First-principles data

Compound; Symmetry; Theory; Bulk modulus [GPa]
tetragonal In2Ni8As; #123; r²SCAN; 174
orthorhombic PtTa8; #69; r²SCAN; 216